When FrRb$_3$Au$_4$ intermetallic (space group R$\bar{3}$m) is calculated with r2SCAN, the electron band mass is 0.25 m0.

We ran r2SCAN on Rb$_4$B$_9$Se$_9$ (space group P$\bar{1}$) and found that its electron band mass is 1.30 m0.

When LiNbTeO$_6$ (space group R3) is calculated with r2SCAN, the electron band mass is 0.69 m0.

When BaSiF6 (space group R-3) (on the lattice of SrSiF6) is calculated with optPBE-vdW, the electron band mass is 0.54 m0.

We ran HSE06+D3 on Kr (space group P6$_3$/mmc) (pressure: 1 GPa) and found that its electron band mass is 0.44 m0. Experiment gives Kr (solid, Fm-3m) at ambient pressure an electron mass of 0.5 m_e (from Wannier series of methyl iodide impurity, impurity absorption spectra).

We ran r2SCAN on K$_2$S$_2$O$_5$ (space group P2$_1$/m) and found that its electron band mass is 2.60 m0.

When ScSb$_3$Se$_4$TeS (space group Pm) is calculated with r²SCAN-L, the electron band mass is 0.48 m0.

We ran PBEsol on the lanthanum scandium aluminum oxide LaScAl$_2$O$_6$ (space group Imm2) and found that its electron band mass is 1.59 m0.

When Ba$_2$Y(CO$_3$)$_2$F$_3$ (space group Pbcn) is calculated with r2SCAN, the electron band mass is 4.00 m0.